Simulation summary

the BaZnOS(010) [Cmcm]/Sr2Si(010) [Pnma] interface was studied in r2SCAN+rVV10 with HSE06 band edges, where its valence band offset E_v(BaZnOS) − E_v(Sr2Si) equals -2.49 eV and its conduction band offset E_c(BaZnOS) − E_c(Sr2Si) equals 0.09 eV.